PtGe<sub>2</sub> [Pnnm] by DFT (r2SCAN) => a-axis resistivity at 300 K 33 micro-ohm cm, resistivity ρ<sub>b</sub> at T = 300 K 19 micro-ohm cm, resistivity ρ<sub>c</sub> at T = 300 K 41 micro-ohm cm; vs observed: resistivity 28.2 μΩ cm
RhVO<sub>4</sub> [Pnc2] by DFT (r2SCAN) => C11 439 GPa, C12 184 GPa, C13 173 GPa, C22 273 GPa, C23 158 GPa, C33 277 GPa
wolframite-type InVO4 [P2/c], (010) surface, ending in 2 O over In by DFT (r2SCAN) => shift of the outer O atoms toward the vacuum, relative to the slab midplane 0.06 Å
MnCu<sub>2</sub>Al [Fm-3m], at the lattice parameters of MnNi<sub>2</sub>Al by DFT (r2SCAN) => lowest zone-centre optic mode frequency (negative when imaginary) 177.5 cm⁻¹
(21-30)-oriented Zr<sub>5</sub>Sn<sub>3</sub>Si surface [P6<sub>3</sub>/mcm] by r2SCAN+rVV10 => specific surface energy 1.85 J/m^2
SnBr2 [C2/m], +0.75% uniaxial strain along [100] by rVV10 => lowest zone-centre optic mode frequency (negative when imaginary) 24.56 cm⁻¹
GaSbS<sub>3</sub> [Pnma], electrons by HSE06 with spin–orbit coupling => maximum power factor per unit relaxation time (PF/τ) at 300 K 3.2 ×10¹⁰ W/(m K² s), maximum power factor per unit relaxation time (PF/τ) at 600 K 9.3 ×10¹⁰ W/(m K² s), maximum power factor per unit relaxation time (PF/τ) at 900 K 19 ×10¹⁰ W/(m K² s)
GeSiCSn [I2<sub>1</sub>2<sub>1</sub>2<sub>1</sub>], uniaxial ε_[010] = +2%, ε<sub>⊥</sub> = 0 by evGW@r2SCAN => calculated minimum direct band gap 1.364 eV